According to r²SCAN, LaRu2RhB2 (space group Cmmm) has a unit cell volume (Z = 2) of 162.6 Å³.
According to GGA-PBEsol, ZrSi3O8 (space group P-4m2) has a unit cell volume (Z = 1) of 238.7 Å³.
At the GGA-PBEsol level, La4Lu2O9 (space group P3m1) shows a unit cell volume (15 atoms) of 222.4 Å³.
At the r²SCAN level, Ag6ZnIn2 (space group P42/mnm) shows a unit cell volume of 323.3 Å³ and a number of formula units Z of 2.
According to r²SCAN, CaPtBe (space group P213) has a unit cell volume of 228.4 Å³ and a number of formula units Z of 4.
According to revPBE+D3, Pt2Si (space group I4/mmm) has a unit cell volume of 90.24 Å³ and a number of atoms in the cell of 6.
According to EAM (force field), Ni4Pd3Al (space group Fmmm) has a unit cell volume (32 atoms) of 426.2 Å³.
According to DFT-LDA, HfSSe (space group P63mc) has a unit cell volume (Z = 2) of 134.2 Å³.
At the r²SCAN level, In5P3As2 (space group R3m) shows a unit cell volume (hexagonal axes) of 804.7 Å³ and a number of atoms in the cell of 30.
According to PET-OMAD-S (machine-learned potential), Re2SiGe (space group P21) has a unit cell volume (8 atoms) of 112.1 Å³ and a volume per atom of 14.01 Å³.
At the r²SCAN level, Ca3Ir2Cu2Si4 (space group Immm) shows a unit cell volume (Z = 2) of 401.3 Å³.
At the GGA-PBEsol level, corundum-type Ga2O3 shows a unit cell volume (hexagonal axes) of 292.1 Å³ and a number of formula units Z of 6.